{"formula": "rhombohedral Ba2O12Ta3W", "sg": "R-3m, #166", "xc": "r²SCAN+U", "magnitude of m_s(W) with SOC [μ_B]": 0.43}
{"formula": "cubic titanium orthosilicate (TiSiO4)", "sg": "F-43m, #216", "xc": "DFT (r2SCAN)", "powder SHG coefficient [pm/V]": 3.99, "maximum second-order NLO coefficient d for co-polarized fundamental and SH waves [pm/V]": 5.45, "refractive index n": 1.569, "Miller's ratio [pm/V]": 1.281}